Calculated properties

| Crystal | Space group | System | Functional | m_loc of the uppermost Fe sites [Bohr magnetons] |
|---|---|---|---|---|
| La2FeAlO6 | R-3 | (11-20)-oriented surface, O-terminated, with O and O beneath | r2SCAN+U | 3.81 |